Formula; Space group; Functional; O 2p orbital occupancy per atom; VBM-referenced center of mass of the occupied O 2p partial DOS [eV]
NpO5I; Pna21; DFT-r2SCAN; 4.6; -3.56